formula  space group  functional  result
B4 Ni1 Zr1  Pbam, No. 55  r2SCAN  electrons per atom (filled shells, Zr 4d) 2.9; band centre from the Fermi level (filled shells, Zr 4d) -4.16 eV; electrons per atom (filled shells, Ni 3d) 8.7; band centre from the Fermi level (filled shells, Ni 3d) -3.00 eV; electrons per atom (filled shells, B 2p) 2.6; band centre from the Fermi level (filled shells, B 2p) -5.39 eV
Sc4Ni2PdCu  R-3m  r2SCAN  electrons per atom (filled shells, Cu 3d) 9.7; band centre from the Fermi level (filled shells, Cu 3d) -3.51 eV
ScCu2Zn2Ga2  C2/m  r2SCAN  electrons per atom (filled shells, Ga 4s) 1.4; band centre from the Fermi level (filled shells, Ga 4s) -6.85 eV; electrons per atom (filled shells, Ga 4p) 3.0; band centre from the Fermi level (filled shells, Ga 4p) -3.11 eV
Ag1 Cu1 Ga1  P4/nmm, No. 129  r2SCAN  electrons per atom (filled shells, Ga 4p) 2.6; band centre from the Fermi level (filled shells, Ga 4p) -4.13 eV
Pt3 Te8  R-3, No. 148  r2SCAN+rVV10  electrons per atom (filled shells, Pt 5d) 8.9; band centre from the Fermi level (filled shells, Pt 5d) -4.19 eV; electrons per atom (filled shells, Te 5s) 1.9; band centre from the Fermi level (filled shells, Te 5s) -11.98 eV; electrons per atom (filled shells, Te 5p) 4.0; band centre from the Fermi level (filled shells, Te 5p) -3.93 eV
Ac2 Ba2 Mn4 O11  Cmmm, No. 65  r2SCAN+U  electrons per atom (filled shells, Ac 5f) 0.4; band centre from the valence band top (filled shells, Ac 5f) -3.15 eV; electrons per atom (filled shells, O 2p) 5.0; band centre from the valence band top (filled shells, O 2p) -3.07 eV
Ba4 Pd1 Sn1  C2/c, No. 15  r2SCAN  electrons per atom (filled shells, Ba 5p) 6.0; band centre from the Fermi level (filled shells, Ba 5p) -14.48 eV; electrons per atom (filled shells, Pd 4d) 9.7; band centre from the Fermi level (filled shells, Pd 4d) -2.77 eV; electrons per atom (filled shells, Sn 5s) 1.8; band centre from the Fermi level (filled shells, Sn 5s) -6.63 eV
CsRbSeS  P3m1  r2SCAN+rVV10  electrons per atom (filled shells, Cs 5p) 6.0; band centre from the valence band top (filled shells, Cs 5p) -8.48 eV; electrons per atom (filled shells, Rb 4p) 6.0; band centre from the valence band top (filled shells, Rb 4p) -10.85 eV; electrons per atom (filled shells, Se 4p) 4.8; band centre from the valence band top (filled shells, Se 4p) -1.67 eV
Co1 Fe2 Se4  C2/m, No. 12  r2SCAN  electrons per atom (filled shells, Co 3d) 7.7; band centre from the Fermi level (filled shells, Co 3d) -2.00 eV; electrons per atom (filled shells, Fe 3d) 6.5; band centre from the Fermi level (filled shells, Fe 3d) -3.45 eV; electrons per atom (filled shells, Se 4p) 4.5; band centre from the Fermi level (filled shells, Se 4p) -3.65 eV
Na1 Nb1 O12 P3 Sc1  R3c, No. 161  r2SCAN  electrons per atom (filled shells, Sc 3d) 1.2; band centre from the valence band top (filled shells, Sc 3d) -3.51 eV; electrons per atom (filled shells, Nb 4d) 2.5; band centre from the valence band top (filled shells, Nb 4d) -4.83 eV; electrons per atom (filled shells, P 3p) 1.0; band centre from the valence band top (filled shells, P 3p) -5.14 eV
Au1 Cl4 K1  P2<sub>1</sub>/c, No. 14  r2SCAN+rVV10  electrons per atom (filled shells, K 3p) 6.0; band centre from the valence band top (filled shells, K 3p) -11.46 eV; electrons per atom (filled shells, Au 5d) 9.0; band centre from the valence band top (filled shells, Au 5d) -3.67 eV; electrons per atom (filled shells, Cl 3p) 5.4; band centre from the valence band top (filled shells, Cl 3p) -1.73 eV
Sc6Si2TeSe3  C2/m  r2SCAN  electrons per atom (filled shells, Sc 3d) 1.9; band centre from the Fermi level (filled shells, Sc 3d) -2.79 eV; electrons per atom (filled shells, Si 3p) 3.4; band centre from the Fermi level (filled shells, Si 3p) -2.07 eV; electrons per atom (filled shells, Te 5s) 1.7; band centre from the Fermi level (filled shells, Te 5s) -12.66 eV
B3 Ba5 Br1 O9  C222<sub>1</sub>, No. 20  r2SCAN  electrons per atom (filled shells, Ba 5p) 5.9; band centre from the valence band top (filled shells, Ba 5p) -10.88 eV; electrons per atom (filled shells, B 2p) 1.1; band centre from the valence band top (filled shells, B 2p) -3.78 eV; electrons per atom (filled shells, O 2p) 5.2; band centre from the valence band top (filled shells, O 2p) -2.24 eV
Al4 Cu3 Ga1 Sr2  P-4m2, No. 115  r2SCAN  electrons per atom (filled shells, Al 3p) 2.5; band centre from the Fermi level (filled shells, Al 3p) -2.46 eV
CsCuHgCl4  P21/m  r2SCAN+rVV10  electrons per atom (filled shells, Cl 3p) 5.6; band centre from the valence band top (filled shells, Cl 3p) -2.61 eV
RbCuF5  P4/mmm  r2SCAN  electrons per atom (filled shells, Rb 4p) 6.0; band centre from the valence band top (filled shells, Rb 4p) -6.61 eV; electrons per atom (filled shells, Cu 3d) 8.5; band centre from the valence band top (filled shells, Cu 3d) -4.02 eV; electrons per atom (filled shells, F 2p) 5.6; band centre from the valence band top (filled shells, F 2p) -1.75 eV